* Ba5SSe4 (Immm, #71), N substituting for Se (N_Se), 4j site at (0.5, 0, 0.1): r²SCAN+rVV10 with HSE06 band edges zero-phonon line for hole capture in charge state -1 1.73 eV, d_FC (hole capture, initial charge state -1) 0.61 eV, average phonon energy for hole capture in charge state -1 15 meV, lower limit of the Huang-Rhys parameter for hole capture at q = -1 39.4, classical barrier ΔE_b for non-radiative hole capture in the -1 charge state 0.52 eV, PL peak position for radiative hole capture by the -1 charge state 1.12 eV
* CoPd, (0001)-oriented slab, around 8 Å thick, {111} surface in the parent cubic setting, substitutional Pt on the outermost Pd sites: DFT-PBEsol work function Φ 5.42 eV
* Al11LaRu (C2/m, #12): DFT-r2SCAN modulus of rigidity (G) 52.6 GPa, Young's modulus E 134 GPa, negative ratio of transverse to axial strain 0.27, density 4.01 g/cm³, incompressibility K 95.1 GPa, universal anisotropy factor A_U 0.43
* AlCd2LiSe4 (I-4, #82): DFT-HSE06 bulk modulus B_0 45 GPa
* Fe5In (Cmmm): DFT-PBEsol near-Fermi-level density of states (DOS, window half-width ≈ 0.2 eV) 0.872 states/eV per atom, spin polarization near E_F -32.00 %, highest spin magnetic moment among all atomic sites 2.483 μ_B
* KSe3Tl (Cmc21, #36): DFT-PBEsol enthalpy of formation -0.51 eV atom⁻¹
* Al2O5Si (Pnnm, #58), native Al interstitial (Al_i): r²SCAN with HSE06 band edges (remark: further charges may be stable) emission linewidth at 300 K for hole capture by the +1 charge state 0.79 eV
* CaLu2O5Sr (Pbam, #55): DFT-r2SCAN mean atomic volume 14.2 Å3/atom
* 2H-InSe (P63/mmc, #194): r²SCAN+rVV10 κ_L along the highest-κ direction at 300 K (r2SCAN, BTE) 12.02 W m⁻¹ K⁻¹
* BeCs2Se4Sn (Fddd, #70): r²SCAN+rVV10 size of the Be NMR quadrupolar coupling C_Q 0.068 MHz, Be NQR frequency ν_NQR (highest line) 0.037 MHz, electric field gradient (EFG) V_zz at tin nuclei -2.09 ×10²¹ V/m², asymmetry parameter of the electric field gradient at Sn 0.13, electric field gradient (EFG) V_zz at selenium nuclei 27.4 ×10²¹ V/m², asymmetry parameter of the electric field gradient at Se 0.55
* Ba5SiO4Br6 (C2/c): r²SCAN+rVV10 ratio of bulk to shear moduli (K/G) 2.03, longitudinal speed of sound 3.54 km/s, sound velocity v_T (shear mode) 1.93 km/s, average sound velocity 2.15 km/s, T_D 214 K, minimum lattice thermal conductivity κ_min 0.46 W m⁻¹ K⁻¹
* Ag2MgS4Si (I-42m, #121), temperature: 300 K: DFT-r2SCAN percentage ratio of third-order to harmonic forces under classical thermal sampling 21, percentage contribution of four-phonon processes to the scattering of heat-carrying phonons 26, 100 × κ_C/(κ_P + κ_C) 18